First-principles data

We ran DFT (PBEsol) on Cd3ZnSe4 [Cm] and found that its unit cell volume is 427.0 Å³ and its number of atoms in the cell is 16.
When W2SeO9 [P4/mmm] is calculated with PET-MAD-S 1.6 (machine-learned potential), the volume of the unit cell (12 atoms) is 156.2 Å³ and the volume per atom is 13.01 Å³.
When Hg5MnSe2Te4 [#156] is calculated with MACE-MPA-0 (machine-learned potential) (remark: not the ground state), the cell volume (Z = 1) is 412.9 Å³.
When Ru2As3P [Pm] is calculated with DFT (r2SCAN), the cell volume is 97.68 Å³ and the number of atoms in the cell is 6.
We ran DFT (PBEsol) on VSnS4 [Cmmm] and found that its volume of the unit cell (Z = 2) is 241.9 Å³.
When In4AsSb3 [#65] is calculated with DFT (r2SCAN), the cell volume V is 417.0 Å³ and the number of formula units Z is 2.
When Rb4InHf3SbO12 [#156] is calculated with DFT (PBEsol), the volume of the conventional unit cell is 297.8 Å³ and the number of atoms in the cell is 21.
When CsLaMgTe2S [Cmcm] is calculated with DFT (r2SCAN), the volume of the unit cell (24 atoms) is 883.2 Å³.
When Hf2Ni6Pt [#12] is calculated with DFT (r2SCAN), the cell volume (Z = 2) is 237.1 Å³.
When Na3AgLi4S4 [#215] is calculated with SevenNet-0 (machine-learned potential), the unit cell volume (Z = 1) is 235.1 Å³ and the volume per atom is 19.59 Å³.
When V2CoRu [#123] is calculated with DFT (r2SCAN), the conventional cell volume is 51.08 Å³ and the number of atoms in the cell is 4.
We ran PET-OMAD-S (machine-learned potential) on AuCd5 [#11] (remark: doubtful: it relaxed to a cell whose proportions differ from the given one's by over 8%) and found that its volume of the conventional unit cell (Z = 2) is 235.5 Å³.